First-principles data

Crystal  Space group  Case  Functional  Result
beta-cuprous thiocyanate  No. 186  -  r2SCAN+rVV10  static relative permittivity 5.4
Li3PS4  I-43m  -  the Wannier-Mott model (on r2SCAN's masses and permittivity)  E_b (Wannier-Mott) 0.208 eV; Wannier exciton Bohr radius a_X 7.4 Å
osmium(IV) oxide  No. 136  neutral B_i, 24-atom cell, O-rich  PBEsol  energy of formation 1.14 eV
NaRuSb  No. 129  -  r2SCAN  average volume per atom 22.3 A^3/atom